[r2SCAN] NaO3RbSi (space group P2_1): mass per unit volume = 3.38 g/cm^3, decomposition energy (negative if stable) = 36 meV per atom, cohesion energy = 5.00 eV atom⁻¹
[r2SCAN] Cu2Mg3Ni2O8 (space group C2/m): mass per unit volume = 5.14 g/cm^3, decomposition energy (negative if stable) = 37 meV per atom, cohesion energy = 4.73 eV atom⁻¹, N(E_F) = 0.15 per eV per atom
[r2SCAN] Dy4La2O9 (space group Cm): mass per unit volume = 8.04 g/cm^3, decomposition energy (negative if stable) = 35 meV per atom
[r2SCAN] FeGeO3 (space group P-1): mass per unit volume = 5.86 g/cm^3, decomposition energy (negative if stable) = 72 meV per atom, cohesion energy = 5.02 eV atom⁻¹